Simulation summary

When Ba2Zn3In4Ge in P-4m2, No. 115 is calculated with r²SCAN, the Ba 5p electron count per atom (filled states) is 6.0, the centre of gravity of the occupied Ba 5p states with respect to the Fermi energy is -13.76 eV, the Zn 3d electron count per atom (filled states) is 10, the centre of gravity of the occupied Zn 3d states with respect to the Fermi energy is -7.40 eV, the In 5s electron count per atom (filled states) is 1.4 and the centre of gravity of the occupied In 5s states with respect to the Fermi energy is -5.40 eV.
We ran HSE on N on O's site next to a vacancy of O in monoclinic ZrO2 in P21/c and found that its pair binding energy (E_F = E_v + E_g/2, energy cost of separating the pair) is 0.80 eV, its pair binding energy (n-type limit, E_F = E_c, energy cost of separating the pair) is -0.10 eV and its pair binding energy (neutral pair from neutral constituents, energy cost of separating the pair) is 2.98 eV.
We ran r²SCAN on HfNb6Sn6 in P6/mmm, No. 191 and found that its unscreened free-carrier plasma energy ħω_p is 2.85 eV, its unscreened plasma energy (minimum over polarisation directions) is 2.72 eV, its lowest volume plasmon energy E_p is 17.50 eV, its solar energy absorption of an opaque layer is 44 %, its visible light transmittance of a 10 nm film is 24 % and its hyperbolic spectral bandwidth Δ(ħω) is 0.00 eV.
When InAl2As3 in Cm, No. 8 (Imm2 order) is calculated with SCAN0, the calculated VBM–CBM gap is 2.82 eV.
We ran r2SCAN+U+rVV10 on Ba2FeCl6 in P2_1/c, No. 14 and found that its net magnetic moment μ is 0.00 μB per atom.
We ran r2SCAN+rVV10 on ZrSnTe3 in Pnma, No. 62 and found that its hole effective mass along the b axis is 0.50 m_0, its hole mass along the a-axis is 0.85 m_0 and its c-axis hole mass m_h,c is 3.4 m_0.
When Sc6Sb2TeI6 (0001) in P-3m1, No. 164 is calculated with r²SCAN, the surface formation energy is 0.03 J/m2.
We ran r²SCAN on CaCo4Ga8 in I4/mmm and found that its Ca 3d partial density of states at the Fermi level per eV per Ca atom is 0.14, its Co 3d partial density of states at the Fermi level per eV per Co atom is 0.75, its Ga 4s partial density of states at the Fermi level per eV per Ga atom is 0.015 and its Ga 4p partial density of states at the Fermi level per eV per Ga atom is 0.17.
When Ni(PF6)2 in P-1, No. 2 is calculated with r2SCAN+U+rVV10, the effective hole mass at 17 degrees from the direction perpendicular to the a–c plane is 9.1 m_0 and the hole mass along the a-axis is 16 m_0.
We ran r2SCAN+rVV10 on Rb2K2BeP2 in R-3m, No. 166 and found that its rigidity modulus is 7.1 GPa, its modulus of elasticity in tension is 19.1 GPa, its Poisson's ratio is 0.33, its ρ is 2.26 g/cc, its bulk modulus under hydrostatic loading is 18.8 GPa and its universal anisotropy index A^U is 2.9.
When La2Co2PbGe3Si2 in C2, No. 5 is calculated with r²SCAN, the mean atomic volume is 19.2 Å3/atom.
We ran r2SCAN with HSE06 band edges on fluorine-site oxygen in IrF3 in R-3c, No. 167 and found that its number of unpaired electrons in the 0 charge state is 1 and its number of unpaired electrons in the -1 charge state is 0.00.
We ran r²SCAN on a pair of Ca_Si and Si_Ca antisite defects in orthorhombic inverse perovskite Ca3SiO in Pnma, No. 62 (charge: 0) and found that its E_f (close antisite pair) is 8.39 eV.
We ran r2SCAN shifted to the HSE06 gap on MgZn7O8 in P3m1, No. 156 and found that its absorption threshold for vertical transitions at α = 1 μm⁻¹ is 2.84 eV, its calculated onset energy in excess of the band gap E_g is 0.01 eV, its absorption threshold for vertical transitions at α = 10 μm⁻¹ is 3.54 eV, its α at 589 nm (direct transitions only) is 0.00 per μm and its ideal solar cell efficiency for a 0.5 μm thick absorber with direct absorption only is 6.5 %.
We ran r2SCAN with HSE06 band edges on nitrogen-site carbon in Zn2TaN3 in Cmc2_1, No. 36 (site 4a at 0 0.35 0.86, in equilibrium with the phases into which the crystal would decompose) and found that its formation energy with the Fermi level at midgap is 2.43 eV.
When LaY2F3At6 in Cm is calculated with r2SCAN+D3(BJ), the lowest q = 0 optical phonon frequency ν_opt (minus sign if imaginary) is 50.08 cm^-1.